Computed values

PET-OMat-S (machine-learned potential) predicts that HgCd4S4Te (Imm2, orthorhombic) (-2% (001) biaxial strain) (remark: without LO-TO splitting) has a highest Γ-point phonon frequency of 270 cm⁻¹.
DFT (r2SCAN) predicts that Ca2SrF6 (I4/mmm, tetragonal) (remark: without LO-TO splitting) has a highest Γ-point phonon frequency of 412 cm⁻¹.
DFT (r2SCAN) gives cotunnite (PbCl2) (Pnma) (at 8 GPa) (remark: without LO-TO splitting) a highest Γ-point phonon frequency of 258 cm⁻¹.
Stillinger-Weber (force field) gives Hg7S5SeTe (R3m, rhombohedral) (remark: without LO-TO splitting) a highest Γ-point phonon frequency of 343 cm⁻¹.
DFT (PBEsol) predicts that ZnK2Cs2Sb2 (R-3m, rhombohedral) (remark: without LO-TO splitting) has a highest Γ-point phonon frequency of 277 cm⁻¹.
DFT (r2SCAN) gives IrBi2O6 (Pc, monoclinic) (remark: without LO-TO splitting) a highest Γ-point phonon frequency of 716 cm⁻¹.
DFT (PBEsol) gives ilmenite-type sodium manganese trichloride (remark: without LO-TO splitting) a highest Γ-point phonon frequency of 239 cm⁻¹.
hybrid DFT (HSE06) gives MgCd3Te4 (P-4m2) (on the lattice of MgZn3Te4) (remark: without LO-TO splitting) a highest Γ-point phonon frequency of 315 cm⁻¹.
DFT (r2SCAN) gives CoNiO3 (R-3) (remark: without LO-TO splitting) a highest Γ-point phonon frequency of 633 cm⁻¹.
DFT (r2SCAN) predicts that Fe5B2 (Cmmm) (remark: without LO-TO splitting) has a highest Γ-point phonon frequency of 831 cm⁻¹.
hybrid DFT (HSE06) predicts that ZnNiHf4 (Cmmm, orthorhombic) (remark: without LO-TO splitting) has a highest Γ-point phonon frequency of 183 cm⁻¹.
HISS gives hexagonal Mn3Ge (P63/mmc, hexagonal) (remark: doubtful; without LO-TO splitting) a highest Γ-point phonon frequency of 232 cm⁻¹.
DFT (r2SCAN) predicts that PdRb3F5 (P4/mbm, tetragonal) (remark: has imaginary modes; without LO-TO splitting) has a highest Γ-point phonon frequency of 541 cm⁻¹.
DFT (r2SCAN) gives Zn6S3Se2Te (P3m1, trigonal) (remark: without LO-TO splitting) a highest Γ-point phonon frequency of 331 cm⁻¹.
r2SCAN+rVV10 predicts that Ga2Te3 (digallium tritelluride) (Imm2, orthorhombic) (remark: without LO-TO splitting) has a highest Γ-point phonon frequency of 230 cm⁻¹.
DFT (r2SCAN) predicts that Al3InPAs3 (Pmm2, orthorhombic) (under uniaxial strain of -3% in the [010] direction) (remark: without LO-TO splitting) has a highest Γ-point phonon frequency of 432 cm⁻¹.